crystal  space group  functional  result
MgZn3O4  Pc  BLYP  unit cell volume (16 atoms) 203.3 Å³
La2 Sn1 Te3 Th1  Cc  r²SCAN+rVV10  unit cell volume 881.7 Å³; number of atoms in the cell 28
Au2CdI4  I-42m  B3LYP+SOC  unit cell volume (Z = 2) 580.7 Å³
As2 La1 Pd2  I4/mmm  rSCAN  unit cell volume 195.3 Å³; number of atoms in the cell 10